DFT results

r2SCAN+rVV10 run on La5BiS4 [#139] finished: occupied Bi 6p band centre relative to E_F = -2.50 eV, 3p orbital population per S atom (occupied states) = 4.5, occupied S 3p band centre relative to E_F = -4.55 eV
r2SCAN+rVV10 run on Y6CTe3Se2 [#12] finished: occupied Te 5p band centre relative to E_F = -3.98 eV, 4p orbital population per Se atom (occupied states) = 4.6, occupied Se 4p band centre relative to E_F = -5.07 eV
r2SCAN+rVV10 run on La5PSe4 [#139] finished: occupied Se 4p band centre relative to E_F = -4.41 eV
r2SCAN+rVV10 run on La6AsP2Se3 [C2/m] finished: occupied As 4p band centre relative to E_F = -2.54 eV, 3p orbital population per P atom (occupied states) = 3.8, occupied P 3p band centre relative to E_F = -2.64 eV, 4p orbital population per Se atom (occupied states) = 4.5, occupied Se 4p band centre relative to E_F = -4.14 eV
r2SCAN+rVV10 run on LaYTe2 [#160] finished: occupied Te 5s band centre relative to E_F = -12.46 eV, 5p orbital population per Te atom (occupied states) = 4.4, occupied Te 5p band centre relative to E_F = -4.18 eV
r2SCAN+rVV10 run on Hg2TlBr [#63] finished: occupied Br 4p band centre relative to E_F = -3.22 eV
r2SCAN+rVV10 run on In3Ga2Bi2 [#12] finished: occupied Ga 4p band centre relative to E_F = -3.57 eV, 6s orbital population per Bi atom (occupied states) = 1.7, occupied Bi 6s band centre relative to E_F = -10.78 eV, 6p orbital population per Bi atom (occupied states) = 3.2, occupied Bi 6p band centre relative to E_F = -2.71 eV
r2SCAN+rVV10 run on AgSn2GeTe4 [#10] finished: occupied Ge 4s band centre relative to E_F = -7.53 eV, 4p orbital population per Ge atom (occupied states) = 2.2, 5s orbital population per Te atom (occupied states) = 1.8, occupied Te 5s band centre relative to E_F = -11.44 eV, 5p orbital population per Te atom (occupied states) = 4.3, occupied Te 5p band centre relative to E_F = -3.00 eV
r2SCAN+rVV10 run on Ta3WTe2S6 [#44] finished: occupied Te 5p band centre relative to E_F = -2.82 eV, 3p orbital population per S atom (occupied states) = 4.4, occupied S 3p band centre relative to E_F = -3.63 eV
DFT (r2SCAN) run on Eu3Pd2P4 [#12] finished: occupied P 3p band centre relative to E_F = -3.67 eV
r2SCAN+rVV10 run on In3Te [#59] finished: occupied Te 5p band centre relative to E_F = -2.88 eV
r2SCAN+rVV10 run on USb2 (uranium diantimonide) [#129] finished: occupied Sb 5p band centre relative to E_F = -2.56 eV
r2SCAN+rVV10 run on La6BiAs3Te2 [#12] finished: occupied Te 5s band centre relative to E_F = -11.89 eV, 5p orbital population per Te atom (occupied states) = 4.4, occupied Te 5p band centre relative to E_F = -3.61 eV
r2SCAN+rVV10 run on Sm3TiSb5 [#193] finished: occupied Sb 5p band centre relative to E_F = -2.78 eV
r2SCAN+rVV10 run on AgGa2Se4 [#111] finished: occupied Se 4p band centre relative to E_F = -2.71 eV
DFT (r2SCAN) run on Ag2InS3 [#9] finished: occupied S 3p band centre relative to E_F = -2.84 eV
DFT (r2SCAN) run on Sc3TiAs4 [#65] finished: occupied As 4p band centre relative to E_F = -3.23 eV
r2SCAN+rVV10 run on Sn4PTe2Se [P2/m] finished: occupied Te 5s band centre relative to E_F = -11.41 eV, 5p orbital population per Te atom (occupied states) = 4.3, occupied Te 5p band centre relative to E_F = -2.96 eV, 4p orbital population per Se atom (occupied states) = 4.4, occupied Se 4p band centre relative to E_F = -3.59 eV
DFT (r2SCAN) run on Cu5Sn2S7 [#5] finished: occupied S 3p band centre relative to E_F = -4.09 eV
DFT (r2SCAN) run on CuGeAs2 [#122] finished: occupied As 4s band centre relative to E_F = -10.98 eV, 4p orbital population per As atom (occupied states) = 3.6, occupied As 4p band centre relative to E_F = -3.15 eV
DFT (r2SCAN) run on Sc4C2AsS [#187] finished: occupied As 4p band centre relative to E_F = -2.53 eV, 3p orbital population per S atom (occupied states) = 4.8, occupied S 3p band centre relative to E_F = -3.78 eV
r2SCAN+rVV10 run on Y4BiSb2Se [#10] finished: occupied Sb 5s band centre relative to E_F = -9.81 eV, 5p orbital population per Sb atom (occupied states) = 3.9, occupied Sb 5p band centre relative to E_F = -2.91 eV, 4p orbital population per Se atom (occupied states) = 4.7, occupied Se 4p band centre relative to E_F = -4.68 eV
r2SCAN+rVV10 run on La2AsSe [#166] finished: occupied As 4p band centre relative to E_F = -2.61 eV, 4p orbital population per Se atom (occupied states) = 4.5, occupied Se 4p band centre relative to E_F = -4.25 eV
r2SCAN+rVV10 run on Cs5Sb2Br12 [#12] finished: occupied Br 4p band centre relative to E_F = -2.11 eV
DFT (r2SCAN) run on MnGaSe3 [Pnma] finished: occupied Se 4p band centre relative to E_F = -2.96 eV
r2SCAN+rVV10 run on Cu2SnTe4 [#121] finished: occupied Te 5s band centre relative to E_F = -11.25 eV, 5p orbital population per Te atom (occupied states) = 4.4, occupied Te 5p band centre relative to E_F = -2.75 eV
r2SCAN+rVV10 run on BiCuSe3 [#12] finished: occupied Se 4p band centre relative to E_F = -3.37 eV
r2SCAN+rVV10 run on anti-Th3P4-type Yb4As3 finished: occupied As 4p band centre relative to E_F = -2.67 eV